According to r2SCAN+rVV10, PtAsP (P213) has a unit cell volume (Z = 4) of 200.2 Å³.